formula, space group, method, net spin moment [μB/atom]
ScWC2, R-3m, r2SCAN, 0.00